First-principles data

Compound & Space group & Case & Functional & Remark & Result \\
\hline
high-temperature clinoenstatite (MgSiO3) & C2/c & Al on Si's site & r²SCAN with HSE06 band edges & - & zero-phonon line (ZPL) for electron capture at q = 0 4.95 eV \\
β-Mg2P2O7 & - & point defect Li_Mg & r²SCAN with HSE06 band edges & further charges may be stable & zero-phonon line (ZPL) for electron capture at q = 0 5.66 eV; relaxation energy for electron capture in charge state 0 1.64 eV; mean phonon energy Eph for capture of an electron by the 0 charge state 86 meV; lower limit of the Huang-Rhys parameter for electron capture at q = 0 19.0; classical CC-diagram barrier to nonradiative electron trapping by a defect of charge 0 2.47 eV; emission peak energy for radiative electron capture in charge state 0 4.02 eV \\
beta-Ca3N2 & - & point defect Si_N & r²SCAN with HSE06 band edges & - & zero-phonon transition energy for hole capture by the q = -1 defect 1.19 eV; relaxation energy for hole capture in charge state -1 0.38 eV; mean phonon energy ħω for hole capture at q = -1 45 meV; luminescence peak if a centre of charge -1 captures a hole radiatively 0.81 eV \\
KLaS2 & R-3m & La vacancy & r²SCAN+rVV10 with HSE06 band edges & further charges may be stable & zero-phonon line (ZPL) for electron capture at q = -2 1.77 eV; relaxation energy for electron capture in charge state -2 0.63 eV; mean phonon energy Eph for capture of an electron by the -2 charge state 23 meV; lower limit of the Huang-Rhys parameter for electron capture at q = -2 27.7; classical CC-diagram barrier to nonradiative electron trapping by a defect of charge -2 0.52 eV; emission peak energy for radiative electron capture in charge state -2 1.14 eV \\
ErMoO4F & P21/c & Er vacancy & r²SCAN with HSE06 band edges & - & zero-phonon line (ZPL) for electron capture at q = -2 2.91 eV; relaxation energy for electron capture in charge state -2 1.58 eV; mean phonon energy Eph for capture of an electron by the -2 charge state 58 meV; lower limit of the Huang-Rhys parameter for electron capture at q = -2 27.2; classical CC-diagram barrier to nonradiative electron trapping by a defect of charge -2 0.28 eV; emission peak energy for radiative electron capture in charge state -2 1.33 eV \\
pyrochlore La2Hf2O7 & - & point defect Zr_La & r²SCAN with HSE06 band edges & - & zero-phonon transition energy for hole capture by the q = 0 defect 4.86 eV; mean phonon energy ħω for hole capture at q = 0 53 meV; luminescence peak if a centre of charge 0 captures a hole radiatively 4.01 eV \\
orthoenstatite-type MgGeO3 & - & point defect Li_Mg, direct coordinates 0.16 0.12 0.51, Wyckoff symbol 8c & r²SCAN with HSE06 band edges & further charges may be stable & zero-phonon line (ZPL) for electron capture at q = 0 3.20 eV; relaxation energy for electron capture in charge state 0 1.32 eV; mean phonon energy Eph for capture of an electron by the 0 charge state 65 meV; lower limit of the Huang-Rhys parameter for electron capture at q = 0 20.2; classical CC-diagram barrier to nonradiative electron trapping by a defect of charge 0 0.67 eV; emission peak energy for radiative electron capture in charge state 0 1.88 eV \\
tetragonal AgGaGeS4 & I-4, #82 & point defect Fe_Ga & r²SCAN with HSE06 band edges & further charges may be stable & zero-phonon transition energy for hole capture by the q = -1 defect 1.72 eV; relaxation energy for hole capture in charge state -1 0.16 eV; luminescence peak if a centre of charge -1 captures a hole radiatively 1.56 eV; 300 K emission peak width (FWHM) for capture of a VBM hole by the -1 charge state 0.21 eV \\
InGa3N4 & P-43m & Fe on Ga's site & r²SCAN with HSE06 band edges & - & zero-phonon line (ZPL) for electron capture at q = +1 1.54 eV \\
Ag3BiO3 & I41 & O vacancy, site 8b at 0.04 0.91 0.66 & r²SCAN with HSE06 band edges & further charges may be stable & zero-phonon line (ZPL) for electron capture at q = +1 1.55 eV; relaxation energy for electron capture in charge state +1 0.33 eV; mean phonon energy Eph for capture of an electron by the +1 charge state 37 meV; classical CC-diagram barrier to nonradiative electron trapping by a defect of charge +1 1.13 eV; emission peak energy for radiative electron capture in charge state +1 1.22 eV; emission linewidth at 300 K for electron capture by the +1 charge state 0.33 eV \\
orthorhombic ordered CdTe0.25Se0.75 & Pmm2, #25 & point defect Vac_Cd, position 1a, x/a = 0, y/b = 0, z/c = 0 & r²SCAN+rVV10 with HSE06 band edges & further charges may be stable & zero-phonon line (ZPL) for electron capture at q = -1 0.50 eV; relaxation energy for electron capture in charge state -1 0.19 eV; mean phonon energy Eph for capture of an electron by the -1 charge state 16 meV; lower limit of the Huang-Rhys parameter for electron capture at q = -1 12.2; classical CC-diagram barrier to nonradiative electron trapping by a defect of charge -1 0.13 eV; emission peak energy for radiative electron capture in charge state -1 0.31 eV \\
tetragonal AgCd2InS4 & I-42m, #121 & point defect Mn_In & r²SCAN+rVV10 with HSE06 band edges & - & zero-phonon line (ZPL) for electron capture at q = 0 0.93 eV; relaxation energy for electron capture in charge state 0 0.24 eV; mean phonon energy Eph for capture of an electron by the 0 charge state 36 meV; emission peak energy for radiative electron capture in charge state 0 0.69 eV \\
monoclinic Cs2Pd(N3)4 & P2_1/c, #14 & point defect O_N, Wyckoff position 4e at (0.23, 0.52, 0.08) & r²SCAN with HSE06 band edges & - & zero-phonon line (ZPL) for electron capture at q = +1 1.53 eV; classical CC-diagram barrier to nonradiative electron trapping by a defect of charge +1 0.13 eV \\
orthorhombic NbOF3 & Cmcm, #63 & point defect Ti_Nb & r²SCAN+rVV10 with HSE06 band edges & further charges may be stable & zero-phonon line (ZPL) for electron capture at q = 0 2.49 eV; relaxation energy for electron capture in charge state 0 2.14 eV; mean phonon energy Eph for capture of an electron by the 0 charge state 45 meV; lower limit of the Huang-Rhys parameter for electron capture at q = 0 47.5; classical CC-diagram barrier to nonradiative electron trapping by a defect of charge 0 0.01 eV \\
YBO2Se & Cmc21 & Si on B's site & r²SCAN with HSE06 band edges & - & zero-phonon line (ZPL) for electron capture at q = 0 1.65 eV; relaxation energy for electron capture in charge state 0 1.21 eV \\
rhombohedral ordered Ga0.5Al0.5F3 & R-3, #148 & point defect Mg_Ga & r²SCAN with HSE06 band edges & further charges may be stable & zero-phonon line (ZPL) for electron capture at q = 0 5.71 eV; relaxation energy for electron capture in charge state 0 2.17 eV; mean phonon energy Eph for capture of an electron by the 0 charge state 53 meV; lower limit of the Huang-Rhys parameter for electron capture at q = 0 40.8; classical CC-diagram barrier to nonradiative electron trapping by a defect of charge 0 1.45 eV; emission peak energy for radiative electron capture in charge state 0 3.54 eV \\
ferroelectric orthorhombic ZrO2 & - & point defect As_Zr & r²SCAN with HSE06 band edges & - & zero-phonon transition energy for hole capture by the q = 0 defect 2.86 eV; relaxation energy for hole capture in charge state 0 1.69 eV; mean phonon energy ħω for hole capture at q = 0 42 meV; S (Huang–Rhys, lower bound) for h⁺ capture at q = 0 40.1; classical barrier ΔEb for non-radiative hole capture in the 0 charge state 0.20 eV; luminescence peak if a centre of charge 0 captures a hole radiatively 1.17 eV \\
tetragonal Ga2GeSe & I-42d, #122 & point defect Vac_Se & r²SCAN with HSE06 band edges & further charges may be stable & zero-phonon transition energy for hole capture by the q = +1 defect 0.61 eV; relaxation energy for hole capture in charge state +1 0.41 eV; mean phonon energy ħω for hole capture at q = +1 14 meV; S (Huang–Rhys, lower bound) for h⁺ capture at q = +1 30.3; classical barrier ΔEb for non-radiative hole capture in the +1 charge state 0.02 eV \\
orthorhombic SrAl2Se4 & Cccm, #66 & point defect Tb_Sr & r²SCAN+rVV10 with HSE06 band edges & - & zero-phonon transition energy for hole capture by the q = 0 defect 3.18 eV; relaxation energy for hole capture in charge state 0 0.20 eV; luminescence peak if a centre of charge 0 captures a hole radiatively 2.97 eV; 300 K emission peak width (FWHM) for capture of a VBM hole by the 0 charge state 0.24 eV \\
B-type Dy2O3 & - & point defect Ca_Dy, lattice site 4i, frac. coords [0.47, 0, 0.19] & r²SCAN with HSE06 band edges & - & zero-phonon line (ZPL) for electron capture at q = 0 4.52 eV; relaxation energy for electron capture in charge state 0 0.94 eV; mean phonon energy Eph for capture of an electron by the 0 charge state 51 meV; lower limit of the Huang-Rhys parameter for electron capture at q = 0 18.5; classical CC-diagram barrier to nonradiative electron trapping by a defect of charge 0 3.39 eV; emission peak energy for radiative electron capture in charge state 0 3.58 eV \\
tetragonal DyNbO4 & - & point defect H_i & r²SCAN with HSE06 band edges & - & zero-phonon transition energy for hole capture by the q = -1 defect 3.76 eV; relaxation energy for hole capture in charge state -1 2.41 eV; luminescence peak if a centre of charge -1 captures a hole radiatively 1.35 eV; 300 K emission peak width (FWHM) for capture of a VBM hole by the -1 charge state 0.92 eV \\
hexagonal ordered W0.25Mo0.75Se2 & P-6m2, #187 & point defect Vac_Se, Wyckoff position 2h (1/3, 2/3, 0.44) & r²SCAN+rVV10 with HSE06 band edges & - & zero-phonon transition energy for hole capture by the q = -1 defect 0.91 eV; relaxation energy for hole capture in charge state -1 0.07 eV; luminescence peak if a centre of charge -1 captures a hole radiatively 0.85 eV; 300 K emission peak width (FWHM) for capture of a VBM hole by the -1 charge state 0.14 eV \\
CaZnSi2O6 clinopyroxene & - & point defect N_O, on the 8f position with (x, y, z) = (0.15, 0.02, 0.01) & r²SCAN with HSE06 band edges & - & zero-phonon line (ZPL) for electron capture at q = 0 4.31 eV; relaxation energy for electron capture in charge state 0 1.44 eV; mean phonon energy Eph for capture of an electron by the 0 charge state 77 meV; lower limit of the Huang-Rhys parameter for electron capture at q = 0 18.6; emission peak energy for radiative electron capture in charge state 0 2.87 eV \\
Ba2In2O5 & Ima2 & Cr on In's site, site 4b at 0.25 0.56 0.03 & r²SCAN with HSE06 band edges & further charges may be stable & zero-phonon transition energy for hole capture by the q = +1 defect 1.22 eV; relaxation energy for hole capture in charge state +1 0.93 eV; mean phonon energy ħω for hole capture at q = +1 77 meV; classical barrier ΔEb for non-radiative hole capture in the +1 charge state 0.02 eV \\